* Ag2AlBiO4 (P2/m): GGA-PBEsol bulk modulus B 123 GPa
* Sr2Au2Sb (Immm): r2SCAN+rVV10 bulk modulus B 55 GPa